We ran r²SCAN+SOC on conduction electrons in BeCdS2 [Pmc2_1, orthorhombic] and found that its Seebeck coefficient S at T = 900 K and doping concentration 1e+18 cm⁻³ is -471 μV/K, its Seebeck coefficient S at T = 900 K and doping concentration 1e+19 cm⁻³ is -277 μV/K and its Seebeck coefficient S at T = 900 K and doping concentration 1e+20 cm⁻³ is -114 μV/K.
When conduction electrons in NaCl-type AsEr is calculated with DFT-HSE06, the Seebeck coefficient S at T = 900 K and doping concentration 1e+18 cm⁻³ is -14 μV/K, the Seebeck coefficient S at T = 900 K and doping concentration 1e+19 cm⁻³ is -15 μV/K, the Seebeck coefficient S at T = 900 K and doping concentration 1e+20 cm⁻³ is -18 μV/K and the Seebeck coefficient S at T = 900 K and doping concentration 1e+21 cm⁻³ is -37 μV/K.
When conduction electrons in AlBaF6In [P3m1, trigonal] is calculated with HSE06+SOC, the Seebeck coefficient S at T = 900 K and doping concentration 1e+18 cm⁻³ is -755 μV/K, the Seebeck coefficient S at T = 900 K and doping concentration 1e+19 cm⁻³ is -557 μV/K, the Seebeck coefficient S at T = 900 K and doping concentration 1e+20 cm⁻³ is -360 μV/K and the Seebeck coefficient S at T = 900 K and doping concentration 1e+21 cm⁻³ is -173 μV/K.
We ran r²SCAN+SOC on free holes in AgLa3S7Sn [P6_3, hexagonal] and found that its Seebeck coefficient S at T = 900 K and doping concentration 1e+18 cm⁻³ is 723 μV/K, its Seebeck coefficient S at T = 900 K and doping concentration 1e+19 cm⁻³ is 525 μV/K, its Seebeck coefficient S at T = 900 K and doping concentration 1e+20 cm⁻³ is 327 μV/K and its Seebeck coefficient S at T = 900 K and doping concentration 1e+21 cm⁻³ is 136 μV/K.
We ran r²SCAN+SOC on free holes in CaLaO6SbSr [Pc, monoclinic] (remark: The holes are so heavy that they may hop rather than move in bands, which the calculation assumes) and found that its Seebeck coefficient S at T = 900 K and doping concentration 1e+18 cm⁻³ is 855 μV/K, its Seebeck coefficient S at T = 900 K and doping concentration 1e+19 cm⁻³ is 657 μV/K, its Seebeck coefficient S at T = 900 K and doping concentration 1e+20 cm⁻³ is 458 μV/K and its Seebeck coefficient S at T = 900 K and doping concentration 1e+21 cm⁻³ is 261 μV/K.
We ran r²SCAN+SOC on holes in BaSr2Sb2 [P-3m1] (remark: The undoped crystal's own electrons and holes change the coefficient by 10 μV/K or more up to 10¹⁸ per cm³ at 900 K, and the second set's often at heavier doping and lower temperature too. Those values hang on the gap, and on giving electrons and holes the same relaxation time. r2SCAN usually makes a gap too narrow. HSE06 gives these bands a gap of 1.58 eV) and found that its Seebeck coefficient S at T = 900 K and doping concentration 1e+18 cm⁻³ is 712 μV/K, its Seebeck coefficient S at T = 900 K and doping concentration 1e+19 cm⁻³ is 525 μV/K, its Seebeck coefficient S at T = 900 K and doping concentration 1e+20 cm⁻³ is 330 μV/K and its Seebeck coefficient S at T = 900 K and doping concentration 1e+21 cm⁻³ is 150 μV/K.
When free holes in BS4SbSn [P2_1, monoclinic] is calculated with r²SCAN+SOC, the Seebeck coefficient S at T = 900 K and doping concentration 1e+18 cm⁻³ is 705 μV/K, the Seebeck coefficient S at T = 900 K and doping concentration 1e+19 cm⁻³ is 506 μV/K, the Seebeck coefficient S at T = 900 K and doping concentration 1e+20 cm⁻³ is 308 μV/K and the Seebeck coefficient S at T = 900 K and doping concentration 1e+21 cm⁻³ is 116 μV/K.
We ran r²SCAN+SOC on free holes in AlGa2InO6 [C2/c, monoclinic] and found that its Seebeck coefficient S at T = 900 K and doping concentration 1e+18 cm⁻³ is 790 μV/K, its Seebeck coefficient S at T = 900 K and doping concentration 1e+19 cm⁻³ is 592 μV/K, its Seebeck coefficient S at T = 900 K and doping concentration 1e+20 cm⁻³ is 393 μV/K and its Seebeck coefficient S at T = 900 K and doping concentration 1e+21 cm⁻³ is 194 μV/K.
We ran r²SCAN+SOC on conduction electrons in PbSe [P6_3mc, hexagonal] (remark: The undoped crystal's own electrons and holes change the coefficient by 10 μV/K or more up to 10¹⁹ per cm³ at 300 K, up to 10¹⁹ at 600 K and up to 10²⁰ at 900 K, and the second set's often at heavier doping and lower temperature too. Those values hang on the gap, and on giving electrons and holes the same relaxation time. r2SCAN usually makes a gap too narrow. HSE06 gives these bands a gap of 0.11 eV) and found that its Seebeck coefficient S at T = 900 K and doping concentration 1e+18 cm⁻³ is -42 μV/K, its Seebeck coefficient S at T = 900 K and doping concentration 1e+19 cm⁻³ is -70 μV/K, its Seebeck coefficient S at T = 900 K and doping concentration 1e+20 cm⁻³ is -174 μV/K and its Seebeck coefficient S at T = 900 K and doping concentration 1e+21 cm⁻³ is -82 μV/K.
When conduction electrons in BiO4Ta [Pnna, orthorhombic] is calculated with HSE06+SOC, the Seebeck coefficient S at T = 900 K and doping concentration 1e+18 cm⁻³ is -731 μV/K, the Seebeck coefficient S at T = 900 K and doping concentration 1e+19 cm⁻³ is -533 μV/K, the Seebeck coefficient S at T = 900 K and doping concentration 1e+20 cm⁻³ is -336 μV/K and the Seebeck coefficient S at T = 900 K and doping concentration 1e+21 cm⁻³ is -148 μV/K.
When electrons in Ag2GaAlO4 [I-4] is calculated with HSE06+SOC, the Seebeck coefficient S at T = 900 K and doping concentration 1e+18 cm⁻³ is -495 μV/K, the Seebeck coefficient S at T = 900 K and doping concentration 1e+19 cm⁻³ is -300 μV/K and the Seebeck coefficient S at T = 900 K and doping concentration 1e+20 cm⁻³ is -126 μV/K.
We ran HSE06+SOC on electrons in Ag2As3 [C2/m] and found that its Seebeck coefficient S at T = 900 K and doping concentration 1e+18 cm⁻³ is -323 μV/K, its Seebeck coefficient S at T = 900 K and doping concentration 1e+19 cm⁻³ is -402 μV/K, its Seebeck coefficient S at T = 900 K and doping concentration 1e+20 cm⁻³ is -225 μV/K and its Seebeck coefficient S at T = 900 K and doping concentration 1e+21 cm⁻³ is -69 μV/K.
We ran r²SCAN+SOC on electrons in NaMgSb [P4/nmm] and found that its Seebeck coefficient S at T = 900 K and doping concentration 1e+18 cm⁻³ is -655 μV/K, its Seebeck coefficient S at T = 900 K and doping concentration 1e+19 cm⁻³ is -458 μV/K, its Seebeck coefficient S at T = 900 K and doping concentration 1e+20 cm⁻³ is -266 μV/K and its Seebeck coefficient S at T = 900 K and doping concentration 1e+21 cm⁻³ is -105 μV/K.
We ran HSE06+SOC on free holes in H4LaNO8S2 [P2_1/m, monoclinic] (remark: The holes are so heavy that they may hop rather than move in bands, which the calculation assumes) and found that its Seebeck coefficient S at T = 900 K and doping concentration 1e+18 cm⁻³ is 887 μV/K, its Seebeck coefficient S at T = 900 K and doping concentration 1e+19 cm⁻³ is 689 μV/K, its Seebeck coefficient S at T = 900 K and doping concentration 1e+20 cm⁻³ is 490 μV/K and its Seebeck coefficient S at T = 900 K and doping concentration 1e+21 cm⁻³ is 293 μV/K.
When conduction electrons in K2O3Ti [Cmcm, orthorhombic] is calculated with HSE06+SOC, the Seebeck coefficient S at T = 900 K and doping concentration 1e+18 cm⁻³ is -741 μV/K, the Seebeck coefficient S at T = 900 K and doping concentration 1e+19 cm⁻³ is -543 μV/K, the Seebeck coefficient S at T = 900 K and doping concentration 1e+20 cm⁻³ is -346 μV/K and the Seebeck coefficient S at T = 900 K and doping concentration 1e+21 cm⁻³ is -158 μV/K.
We ran r²SCAN+SOC on electrons in AlAsO3 [R-3] and found that its Seebeck coefficient S at T = 900 K and doping concentration 1e+18 cm⁻³ is -786 μV/K, its Seebeck coefficient S at T = 900 K and doping concentration 1e+19 cm⁻³ is -588 μV/K, its Seebeck coefficient S at T = 900 K and doping concentration 1e+20 cm⁻³ is -390 μV/K and its Seebeck coefficient S at T = 900 K and doping concentration 1e+21 cm⁻³ is -191 μV/K.